{"formula": "NaCaAt3", "sg": "P63/mmc", "case": "at 1 GPa", "xc": "DFT (r2SCAN)", "change in volume [%]": -7.404}
{"formula": "SnGe2STe2", "sg": "P3m1", "case": "pressurized to 4 GPa", "xc": "DFT (r2SCAN)", "change in volume [%]": -9.533}
{"formula": "MgZn2F6", "sg": "P-31m", "case": "pressurized to 8 GPa", "xc": "DFT (r2SCAN)", "change in volume [%]": -6.412}